r2SCAN+rVV10 run on Zn2Pr2I (space group P63/mmc) finished: energy of formation = -0.75 eV per atom
SCAN run on cotunnite-type BaBr2 finished: energy of formation = -2.52 eV per atom [experimental value: formation enthalpy -754.5 kJ/mol (C23, 298 K)]
r2SCAN+rVV10 run on C2H10N2S4W (space group P212121) finished: energy of formation = -0.35 eV per atom
SCAN run on Sn4CuIr (space group P4/mmm) (remark: doubtful: it includes the strain energy of another functional's geometry) finished: energy of formation = -0.13 eV per atom
r2SCAN run on Ni2VNb (space group P4/mmm) finished: energy of formation = -0.12 eV per atom
BEEF-vdW run on CaMg6Lu (space group P-6m2) finished: energy of formation = -0.03 eV per atom
PBEsol run on In4PAsSb2 (space group C2) finished: energy of formation = -0.11 eV per atom
r2SCAN run on Ti5B2As (space group I4/mcm) finished: energy of formation = -0.78 eV per atom